With PBE, we obtain for rhombohedral ordered RuGe0.75Sn0.25 (space group R3) a cell volume V (hexagonal axes) of 375.2 Å³ and a number of atoms in the cell of 24. With r2SCAN, we obtain for tetragonal ScCoAl5 (space group I4/mmm) a cell volume V (28 atoms) of 449.7 Å³. With SevenNet-l3i5 (machine-learned potential), we obtain for monoclinic Ge2Sc2STe4 (space group Cm) a cell volume V (Z = 2) of 509.1 Å³. With PBE0, we obtain for ilmenite-type lithium tantalate a cell volume V (hexagonal axes) of 337.5 Å³ and a number of formula units Z of 6. Calculations on tetragonal MnCoPd2Ni8 (space group I4mm) with MACE-MPA-0 (machine-learned potential) yield a cell volume V of 286.5 Å³ and a number of atoms in the cell of 24. Calculations on trigonal SrInI (space group P-3m1) with r2SCAN+rVV10 yield a cell volume V of 233.3 Å³ and a number of formula units Z of 2. Calculations on cubic LiRuIn2 (space group Fm-3m) with r2SCAN+rVV10 yield a cell volume V of 267.4 Å³, a number of formula units Z of 4 and a volume per atom of 16.71 Å³. With r2SCAN+rVV10, we obtain for monoclinic Zn2In2Se5 (space group Pm) a cell volume V (18 atoms) of 456.1 Å³. Calculations on BaZrO3 (space group I4/mcm) with rigid-ion Morse (force field) (remark: doubtful) yield a cell volume V (Z = 4) of 295.6 Å³. With r2SCAN, we obtain for cubic rubidium cadmium chloride (space group Pm-3m) a cell volume V of 141.7 Å³ and a number of atoms in the cell of 5. With r2SCAN, we obtain for Ta4VN5 (space group P-6m2) a cell volume V of 104.2 Å³ and a number of formula units Z of 1. Calculations on Y8Zn2In (space group C2/m) with PBEsol yield a cell volume V (Z = 2) of 585.2 Å³ and a volume per atom of 26.60 Å³.